Calculated properties

Q: What does optB88-vdW give for S1 W2 (space group P4/nmm, tetragonal)?
A: The density of states within about 0.2 eV of the Fermi energy is 0.584 states/eV per atom.

Q: What does HSE12+SOC give for Ca1 Ga3 Zn2 (space group P6/mmm, hexagonal)?
A: The density of states within about 0.2 eV of the Fermi energy is 0.299 states/eV per atom.

Task: estimate the r2SCAN+SOC result for Sc2IrPt (space group P4/mmm) (remark: doubtful).
Answer: density of states within about 0.2 eV of the Fermi energy 0.396 states/eV per atom

Task: estimate the r2SCAN+SOC result for the (110) surface of Au8Ge (space group I4/mmm) (6.2 Å film) (remark: doubtful).
Answer: density of states within about 0.2 eV of the Fermi energy 0.377 states/eV per atom